formula  space group  functional  density of states at the Fermi energy [per eV per atom]
Mg1 Zn2 Zr6  C2/m  r2SCAN  0.87
PdCu  R-3m  r2SCAN  0.45
NbMo4Cr  P4/mmm  r2SCAN  0.43
Ga2 Th1  I4_1/amd  r2SCAN  0.13
Cs1 Pa3 Rb2 S8  Cm  r2SCAN+rVV10  0.38
Sc2ZnIn  P4/mmm  r2SCAN  0.78
SmCo2Al8  Pbam  r2SCAN  0.36
SrAgGa4  Cmcm  r2SCAN  0.25
La6 Pd1 Zn1  I4/mmm  r2SCAN  0.95
Cr1 Te4 V2  Cm  r2SCAN  0.35
Al1 B4 Zr1  P6/mmm  r2SCAN  0.19
Al1 C2 Ta4  Cmcm  r2SCAN  0.35
As1 B2 Rh5 Sc2  P4/mbm  r2SCAN  0.24
ScFe5Al7  Imm2  r2SCAN  0.35
La3Ni2Ga4  C2/m  r2SCAN  0.42
Hf5Rh6Au  Immm  r2SCAN  0.49
In3 Mg3 Zn1  Cmmm  r2SCAN  0.38
Sn4 Ti3 Zr2  P2_1/c  r2SCAN  0.70
La2 Rh1 Sn8  P4/mmm  r2SCAN  0.32
MoCrGa  I4mm  r2SCAN  0.30
MgSb3  Cmcm  r2SCAN+rVV10  0.56
Ce5NdN6  C2/m  r2SCAN  0.87
Sr3PdSn3Bi2  P-62m  r2SCAN+rVV10  0.43
Ge3 Ti2 Zn1  Amm2  r2SCAN  0.47